monoclinic KCuMnSe3 (No. 11); r²SCAN; states at the Fermi level per eV per atom of its element (Cu 3d) 0.28; states at the Fermi level per eV per atom of its element (Mn 3d) 0.43; states at the Fermi level per eV per atom of its element (Se 4p) 0.50
SrPd2Ge2 (P4/nmm); r²SCAN; states at the Fermi level per eV per atom of its element (Sr 4d) 0.41; states at the Fermi level per eV per atom of its element (Pd 4d) 0.28; states at the Fermi level per eV per atom of its element (Ge 4s) 0.050; states at the Fermi level per eV per atom of its element (Ge 4p) 0.53
tetragonal LaMgSn6 (No. 123); r²SCAN; states at the Fermi level per eV per atom of its element (La 5d) 0.62; states at the Fermi level per eV per atom of its element (La 4f) 0.14; states at the Fermi level per eV per atom of its element (Sn 5s) 0.067; states at the Fermi level per eV per atom of its element (Sn 5p) 0.37
trigonal ordered LaCo2Ga0.5Al0.5 (No. 164); r²SCAN; states at the Fermi level per eV per atom of its element (La 5d) 0.71; states at the Fermi level per eV per atom of its element (La 4f) 0.059; states at the Fermi level per eV per atom of its element (Co 3d) 0.54; states at the Fermi level per eV per atom of its element (Ga 4s) 0.019; states at the Fermi level per eV per atom of its element (Ga 4p) 0.23; states at the Fermi level per eV per atom of its element (Al 3p) 0.27
monoclinic LaPt3Ga6 (No. 11); r²SCAN; states at the Fermi level per eV per atom of its element (La 5d) 0.53; states at the Fermi level per eV per atom of its element (La 4f) 0.091; states at the Fermi level per eV per atom of its element (Pt 5d) 0.19; states at the Fermi level per eV per atom of its element (Ga 4s) 0.034; states at the Fermi level per eV per atom of its element (Ga 4p) 0.26
Ti5GaGe3 (P63/mcm); r²SCAN; states at the Fermi level per eV per atom of its element (Ti 3d) 0.91; states at the Fermi level per eV per atom of its element (Ge 4s) 0.009; states at the Fermi level per eV per atom of its element (Ge 4p) 0.10; states at the Fermi level per eV per atom of its element (Ga 4s) 0.009; states at the Fermi level per eV per atom of its element (Ga 4p) 0.28
tetragonal Sc2RuAl (No. 123); r²SCAN; states at the Fermi level per eV per atom of its element (Sc 3d) 0.38; states at the Fermi level per eV per atom of its element (Ru 4d) 0.19; states at the Fermi level per eV per atom of its element (Al 3p) 0.31
monoclinic Ca2Mg3Pt2Ga (No. 8); r²SCAN; states at the Fermi level per eV per atom of its element (Ca 3d) 0.48; states at the Fermi level per eV per atom of its element (Pt 5d) 0.19; states at the Fermi level per eV per atom of its element (Ga 4s) 0.054; states at the Fermi level per eV per atom of its element (Ga 4p) 0.84
tetragonal Ta2NbRu (No. 123); r²SCAN; states at the Fermi level per eV per atom of its element (Ta 5d) 0.29; states at the Fermi level per eV per atom of its element (Nb 4d) 0.47; states at the Fermi level per eV per atom of its element (Ru 4d) 0.33
tetragonal Y2Rh5InB2 (No. 127); r²SCAN; states at the Fermi level per eV per atom of its element (Y 4d) 0.29; states at the Fermi level per eV per atom of its element (Rh 4d) 0.31; states at the Fermi level per eV per atom of its element (In 5s) 0.016; states at the Fermi level per eV per atom of its element (In 5p) 0.25; states at the Fermi level per eV per atom of its element (B 2p) 0.16
tetragonal Sc4NiAl3 (No. 123); r²SCAN; states at the Fermi level per eV per atom of its element (Sc 3d) 0.47; states at the Fermi level per eV per atom of its element (Ni 3d) 0.46; states at the Fermi level per eV per atom of its element (Al 3p) 0.16
orthorhombic PtSn4 (No. 68); r²SCAN; states at the Fermi level per eV per atom of its element (Pt 5d) 0.16; states at the Fermi level per eV per atom of its element (Sn 5s) 0.070; states at the Fermi level per eV per atom of its element (Sn 5p) 0.23
SrCa2Pt7B2 (R-3m); r²SCAN; states at the Fermi level per eV per atom of its element (Sr 4d) 0.099; states at the Fermi level per eV per atom of its element (Ca 3d) 0.15; states at the Fermi level per eV per atom of its element (Pt 5d) 0.13; states at the Fermi level per eV per atom of its element (B 2p) 0.19
rhombohedral Ba3Pd7Al2 (No. 166); r²SCAN; states at the Fermi level per eV per atom of its element (Ba 5d) 0.36; states at the Fermi level per eV per atom of its element (Pd 4d) 0.16; states at the Fermi level per eV per atom of its element (Al 3p) 0.48
rhombohedral Pt2Bi3 (No. 167); r2SCAN+rVV10; states at the Fermi level per eV per atom of its element (Pt 5d) 0.27; states at the Fermi level per eV per atom of its element (Bi 6s) 0.054; states at the Fermi level per eV per atom of its element (Bi 6p) 0.42
triclinic CrAg2Au8 (No. 2); r²SCAN; states at the Fermi level per eV per atom of its element (Cr 3d) 0.54; states at the Fermi level per eV per atom of its element (Ag 4d) 0.047; states at the Fermi level per eV per atom of its element (Au 5d) 0.075